| compound | space group | functional | remark | result |
|---|---|---|---|---|
| monoclinic Li2NiTiO4 | P2/c | r²SCAN+U | - | volume of the conventional unit cell 140.8 Å³; number of formula units Z 2 |
| tetragonal ZnNiGaAl | P4mm | SCAN | - | unit cell volume 52.98 Å³; number of atoms in the cell 4; volume per atom 13.25 Å³ |
| tetragonal ordered Hf2Al0.5Ga0.5 | P4/mcc | PBEsol | - | volume of the conventional unit cell 232.7 Å³; number of atoms in the cell 12; volume per atom 19.39 Å³ |
| tetragonal CuGa | P4/mmm | r2SCAN | - | cell volume 26.80 Å³; number of atoms in the cell 2 |
| orthorhombic IrNiGeSi | Pmn21 | SevenNet-l3i5 (machine-learned potential) | - | unit cell volume 113.3 Å³; number of formula units Z 2; volume per atom 14.16 Å³ |
| MnPtNi2N | P4/mmm | HSE06 | doubtful | volume of the unit cell 58.21 Å³; number of atoms in the cell 5 |
| cubic Na2AuCl | Fm-3m | HSE06 | - | unit cell volume 376.9 Å³; number of formula units Z 4 |
| tetragonal Zr4CuAs | P4/mcc | r2SCAN | - | cell volume 234.4 Å³; number of formula units Z 2 |
| cubic PbPtCl6 | F-43m | r2SCAN | - | conventional cell volume (32 atoms) 846.1 Å³ |
| tetragonal Hf4CdGa10Al | P4mm | r²SCAN+rVV10 | - | volume of the conventional unit cell (Z = 1) 270.4 Å³; volume per atom 16.90 Å³ |
| tetragonal RhCu2Zn | I-4m2 | r2SCAN | - | unit-cell volume 100.2 Å³; number of formula units Z 2 |
| V3Cr4W5 | Imm2 | PBEsol | - | volume of the conventional unit cell (24 atoms) 325.4 Å³; volume per atom 13.56 Å³ |
| hexagonal Si2GeSn | P-6m2 | PBEsol | - | unit cell volume 191.4 Å³; number of formula units Z 2 |
| rhombohedral La2Yb7As6 | R-3 | PBE | - | unit cell volume (hexagonal axes, 45 atoms) 1206 Å³ |
| tetragonal Ba8MgCr2TiRu4O24 | P4/mmm | r2SCAN | - | unit-cell volume (40 atoms) 509.6 Å³ |
| triclinic Ga8Bi3Sb5 | P1 | r²SCAN+rVV10 | - | unit cell volume (Z = 1) 472.8 Å³ |